Computed values

We ran hybrid DFT (HSE06) on a N–Te defect pair (N_P–Te_P) in cubic GaP (remark: the host may rearrange around N_P–Te_P(-1)) and found that its defect magnetic moment μ in the q = -1 state is 0 μB.
We ran r²SCAN+U on Ba5V5O14 (C2) and found that its average volume per atom is 14.5 Å^3/atom.
When HgSnSeTe (Pmc2_1, no. 26) is calculated with optB88-vdW, the theoretical band-gap energy is 0.00 eV.
We ran v2-sregTM on Zr incorporated on the Y sublattice in AuYSi (P6_3mc, no. 186) (substitution level 1/8) and found that its density of states N(E) averaged over approximately EF ± 0.4 eV is 0.453 states/eV per atom.
We ran DFT-LDA on Fe incorporated on the Ge sublattice in A15 Nb3Ge (substitution level 1/8) and found that its density of states N(E) averaged over approximately EF ± 0.4 eV is 1.032 states/eV per atom.
We ran r²SCAN+U on MoBaOF4 (Pbcm, no. 57) and found that its shear modulus μ is 24.3 GPa, its modulus of elasticity in tension is 62.7 GPa, its Poisson coefficient is 0.29, its calculated density is 5.17 g/cm³, its modulus of hydrostatic compression is 42.6 GPa and its universal anisotropy index A^U is 1.4.
When TiMo2Sb (P42/mmc) is calculated with SevenNet-0 (machine-learned potential), the lowest ω_opt(Γ) (< 0 if imaginary) is 81.46 1/cm.
We ran PET-OMAD-S (machine-learned potential) on AlScYN3 (P3m1, no. 156) (uniaxial strain ∥ [1-100]: +2.4%, transverse dimensions constant) and found that its total energy per atom referenced to zero strain is 6.970 meV per atom and its uniaxial stress (tension positive) is 8.065 GPa.
When ZnSm5 (C2/m, no. 12) is calculated with DFT (r2SCAN), the compression modulus is 39 GPa.
When Al4CuPt3 (Pmmm, no. 47) is calculated with AM05, the formation energy per atom is -0.78 eV/atom.
We ran r²SCAN+U on Np3NaK4O8 (R-3m, no. 166) and found that its dNN(Np–O) is 2.29 Å, its dNN(Na–O) is 2.50 Å and its dNN(K–O) is 2.70 Å.
When Rh6TaTi (P4/mmm, no. 123) is calculated with DFT (r2SCAN), the compression modulus is 270 GPa.